r2SCAN+rVV10 shifted to the HSE06 gap predicts that AlHTe (P1, triclinic) has a n(0) of 2.42, an ε$_{inf}$ of 5.86, a RI at 589 nm of 2.62, a birefringence Δn at long wavelengths of 0.247, a birefringence at a wavelength of 589 nm of 0.317 and a direct-transition absorption onset at α = 1 × 10⁴ cm⁻¹ of 3.09 eV.
r2SCAN gives YbAu$_{2}$In$_{4}$ (P2$_{1}$/m, monoclinic) a DOS at the Fermi level of 0.39 per eV per atom.
PBEsol predicts that the (100) surface of Ca$_{2}$ZnN$_{2}$ (I4/mmm, tetragonal) (film thickness 3.6 Å) has an E$_{surf}$ of 0.95 J/m2.
r2SCAN predicts that Pd$_{8}$Ga$_{2}$Ge (C2/m, monoclinic) has an ε″ (interband, 3 eV) of 11 and an ε″ (interband, 5 eV) of 6.1.